[DFT-r2SCAN] chalcopyrite zinc tin arsenide: conventional cell volume = 404.5 Å³, number of atoms in the cell = 16, volume per atom = 25.28 Å³
[DFT-PBEsol] K4Li4SSe3 (I4mm): conventional cell volume = 555.0 Å³, number of formula units Z = 2, volume per atom = 23.13 Å³
[MACE-MPA-0 (machine-learned potential)] Lu6O12Ta (R-3): conventional cell volume (hexagonal axes) = 733.3 Å³, number of atoms in the cell = 57, volume per atom = 12.86 Å³
[DFT-PBEsol] Cu3In8Ir (Pm-3m): conventional cell volume (Z = 1) = 247.7 Å³
[DFT-r2SCAN] Sc2Rh3Sn3 (P63/mcm): conventional cell volume (Z = 2) = 305.1 Å³
[DFT-r2SCAN] Co10CrGa5Mn4 (R-3m): conventional cell volume (hexagonal axes, 60 atoms) = 691.2 Å³
[DFT-r2SCAN] AsPU (P4/nmm): conventional cell volume (6 atoms) = 123.8 Å³
[DFT-HSE06] BaKMo6Te6 (P-6): conventional cell volume (14 atoms) = 370.8 Å³, volume per atom = 26.49 Å³